{"compound": "orthorhombic Gd2AuGe", "space_group": "Amm2", "method": "r2SCAN meta-GGA", "ρλ product along the least favorable axis [×10⁻¹⁶ Ω m²]": 38.7, "spin polarization of the current [%]": 32}
{"compound": "orthorhombic ScMn2B4", "space_group": "Immm", "method": "r2SCAN meta-GGA", "ρλ product along the least favorable axis [×10⁻¹⁶ Ω m²]": 55.3}
{"compound": "hexagonal SrNi2Si", "space_group": "P6_3/mmc", "method": "r2SCAN meta-GGA", "ρλ product along the least favorable axis [×10⁻¹⁶ Ω m²]": 107}
{"compound": "monoclinic Hf4FeNiP2", "space_group": "Pm", "method": "r2SCAN meta-GGA", "ρλ product along the least favorable axis [×10⁻¹⁶ Ω m²]": 53.4}